Computed values

K₂Hf₃OF₁₂ (R3̄m) was studied in DFT-r2SCAN, where its isochoric heat capacity (50 K) equals 74 J/(mol K), its isochoric heat capacity (100 K) equals 184 J/(mol K), its isochoric heat capacity (200 K) equals 317 J/(mol K), its isochoric heat capacity (298 K) equals 376 J/(mol K), its isochoric heat capacity (600 K) equals 428 J/(mol K) and its isochoric heat capacity (1000 K) equals 441 J/(mol K).

Mn2Al (Cmcm) was studied in DFT-r2SCAN, where its energy above hull equals 29 meV/atom, its cohesive energy equals 3.55 eV/atom, its states at Fermi level equals 0.68 per eV per atom, its unenhanced Sommerfeld coefficient equals 4.80 mJ/(mol K²) and its density equals 5.34 g/cm³.

Within a learned potential, harmonic, at constant volume, without any electrons' part, on a structure that the potential relaxed and DFT didn't, ordered Ta₀.₅Nb₂.₅Sn (P4̄m2) is found to have a harmonic heat capacity at 298 K by a learned potential of 95.6 J/(mol K).

Within a learned potential, harmonic, at constant volume, without any electrons' part, on a structure that the potential relaxed and DFT didn't, ZrO₂ (P4₂/nmc) is found to have a harmonic heat capacity at 298 K by a learned potential of 55.5 J/(mol K). Experiment gives it a heat capacity of 51.6 J/(mol K) (tetragonal, ceramic, 298 K).

Within r2SCAN+rVV10, CaY₂Sb₂ (P4/mbm) is found to have an energy above hull of 72 meV/atom, a cohesive energy of 4.43 eV/atom, a states at Fermi level of 0.25 per eV per atom, an unenhanced Sommerfeld coefficient of 2.90 mJ/(mol K²), a density of 5.37 g/cm³ and a formation energy with spin-orbit coupling of -1.131 eV/atom.

Within DFT-r2SCAN, V₂NiPd₃ (Pmm2) is found to have an energy above hull of 34 meV/atom, a cohesive energy of 4.64 eV/atom, a states at Fermi level of 0.62 per eV per atom, an unenhanced Sommerfeld coefficient of 8.70 mJ/(mol K²) and a density of 9.73 g/cm³.

Within PBEsol+DMFT, LaScPd2Ga2 (P-3m1) is found to have an electronic heat capacity coefficient γ of 11.562 mJ/(mol K²).

Within r2SCAN+U, Mn2HfWO8 (Cmmm) is found to have an isochoric heat capacity (50 K) of 31 J/(mol K), an isochoric heat capacity (100 K) of 86 J/(mol K), an isochoric heat capacity (200 K) of 174 J/(mol K), an isochoric heat capacity (298 K) of 223 J/(mol K), an isochoric heat capacity (600 K) of 276 J/(mol K) and an isochoric heat capacity (1000 K) of 290 J/(mol K).

YMg (Cmmm) was studied in DFT-r2SCAN, where its energy above hull equals 42 meV/atom, its cohesive energy equals 2.99 eV/atom, its states at Fermi level equals 0.56 per eV per atom, its unenhanced Sommerfeld coefficient equals 2.66 mJ/(mol K²) and its density equals 3.37 g/cm³.

ScTiZn₄Al₂ (P4/mmm) was studied in PBEsol+DMFT, where its electronic heat capacity coefficient γ equals 18.264 mJ/(mol K²).

Within PBEsol+DMFT, ReVS₂Se₂ (P6̄m2) is found to have an electronic heat capacity coefficient γ of 12.660 mJ/(mol K²).

Within r2SCAN+rVV10, Ag₂CdGeTe₄ (I4̄) is found to have a vibrational entropy (50 K) of 86.4 J/(mol K), a vibrational entropy (100 K) of 178.4 J/(mol K), a vibrational entropy (200 K) of 300.0 J/(mol K), a vibrational entropy (298 K) of 376.8 J/(mol K), a vibrational entropy (600 K) of 513.6 J/(mol K) and a vibrational entropy (1000 K) of 615.2 J/(mol K).

Within DFT-r2SCAN, Y₂IrPt₃Ge₄ (P4̄m2) is found to have an energy above hull of 14 meV/atom, a cohesive energy of 5.71 eV/atom, a states at Fermi level of 0.44 per eV per atom, an unenhanced Sommerfeld coefficient of 10.3 mJ/(mol K²), a density of 11.44 g/cm³ and a formation energy with spin-orbit coupling of -0.906 eV/atom.

Sr₂AgCuO₄ (P4/mmm) was studied in PBEsol+DMFT, where its electronic heat capacity coefficient γ equals 0.648 mJ/(mol K²).

Within DFT-r2SCAN, Zr₀.₆₅Cu₀.₃₅ glass (remark: a learned potential made the glass) is found to have a states at Fermi level of 0.94 per eV per atom and a bare Sommerfeld coefficient of 2.6 ×10⁻⁴ k_B/K per atom.

Within DFT-r2SCAN, CaRh₂Si₂ (I4/mmm) is found to have an energy above hull of 0.0 meV/atom, a cohesive energy of 5.51 eV/atom, a states at Fermi level of 0.28 per eV per atom, an unenhanced Sommerfeld coefficient of 3.30 mJ/(mol K²) and a density of 6.04 g/cm³.

Within DFT-PBEsol, K₄CdAsP (R3m) is found to have a mean linear thermal expansion coefficient at 300 K of 26.48 10⁻⁶/K, a thermal expansion coefficient across the c axis at 300 K of 34.82 10⁻⁶/K, a thermal expansion coefficient along the c axis at 300 K of 9.808 10⁻⁶/K, a mean Grüneisen parameter at 300 K of 1.198, a heat capacity at constant pressure at 300 K of 174.16 J/(mol K) and an entropy at 298.15 K of 312.34 J/(mol K).

Within r2SCAN, quasi-harmonic to first order, at constant pressure, with the electrons' part, if any, BaCr₂O₄ (Pmmn) is found to have a heat capacity at constant pressure at 300 K by r2SCAN of 135.1 J/(mol K).

Within PBEsol+DMFT, NbAg₂ (P6/mmm) (shear strain of +1.12% between the [0001] and [11̄00] directions) is found to have an electronic heat capacity coefficient γ of 2.403 mJ/(mol K²).

LiNi₂ (Fd3̄m) was studied in PBEsol+DMFT, where its electronic heat capacity coefficient γ equals 13.440 mJ/(mol K²).

K₃Sc₃SnS₈ (R3̄m) was studied in DFT-r2SCAN, where its isochoric heat capacity (50 K) equals 81 J/(mol K), its isochoric heat capacity (100 K) equals 206 J/(mol K), its isochoric heat capacity (200 K) equals 314 J/(mol K), its isochoric heat capacity (298 K) equals 344 J/(mol K), its isochoric heat capacity (600 K) equals 366 J/(mol K) and its isochoric heat capacity (1000 K) equals 372 J/(mol K).

Within PBEsol+DMFT, Ta₁₀ZrV (C2/m) is found to have an electronic heat capacity coefficient γ of 51.47 mJ/(mol K²).

Within PBEsol+DMFT, TiNiCuAl (F4̄3m) (external pressure of 4 GPa) is found to have an electronic heat capacity coefficient γ of 5.308 mJ/(mol K²).

Within DFT-r2SCAN, TaPd (P4/nmm) is found to have a vibrational entropy (50 K) of 7.4 J/(mol K), a vibrational entropy (100 K) of 26.2 J/(mol K), a vibrational entropy (200 K) of 55.0 J/(mol K), a vibrational entropy (298 K) of 73.8 J/(mol K), a vibrational entropy (600 K) of 108.0 J/(mol K) and a vibrational entropy (1000 K) of 133.4 J/(mol K).

Within DFT-r2SCAN, Nb₂Mo₄Zn₃C₃ (C2/c) is found to have an energy above hull of 95 meV/atom, a cohesive energy of 5.41 eV/atom, a states at Fermi level of 0.46 per eV per atom, an unenhanced Sommerfeld coefficient of 13.1 mJ/(mol K²) and a density of 8.20 g/cm³.

Sc5GeSe5 (C2/m) was studied in DFT-r2SCAN, where its energy above hull equals 0.0 meV/atom, its cohesive energy equals 5.12 eV/atom, its states at Fermi level equals 0.23 per eV per atom, its unenhanced Sommerfeld coefficient equals 5.9 mJ/(mol K²) and its density equals 4.73 g/cm³.

Within PBEsol+DMFT, Fe₂InSi (P4/mmm) is found to have an electronic heat capacity coefficient γ of 27.748 mJ/(mol K²).

Within DFT-r2SCAN, La₂Cu₃Sn₆ (I4mm) is found to have an energy above hull of 21 meV/atom, a cohesive energy of 3.98 eV/atom, a states at Fermi level of 0.33 per eV per atom, an unenhanced Sommerfeld coefficient of 8.6 mJ/(mol K²), a density of 7.43 g/cm³ and a formation energy with spin-orbit coupling of -0.425 eV/atom.

A thin film exposing the (110) face of MoMnAs (≈8-Å-thick layer, indices in the ordered crystal's lattice basis) was studied in PBEsol+DMFT, where its electronic heat capacity coefficient γ equals 14.394 mJ/(mol K²).

Ti₃S₄Te₂ (P3̄m1) was studied in PBEsol+DMFT, where its electronic heat capacity coefficient γ equals 9.117 mJ/(mol K²).

Within DFT-r2SCAN, BaCa₂Bi₂O₇ (I4/mmm) is found to have an energy above hull of 102 meV/atom, a cohesive energy of 4.67 eV/atom, a states at Fermi level of 0.15 per eV per atom, an unenhanced Sommerfeld coefficient of 4.3 mJ/(mol K²), a density of 6.48 g/cm³ and a formation energy with spin-orbit coupling of -2.036 eV/atom.

Sc₂ZnGa₃ (Fmmm) was studied in DFT-r2SCAN, where its energy above hull equals 10 meV/atom, its cohesive energy equals 3.62 eV/atom, its states at Fermi level equals 0.44 per eV per atom, its unenhanced Sommerfeld coefficient equals 6.30 mJ/(mol K²) and its density equals 5.81 g/cm³.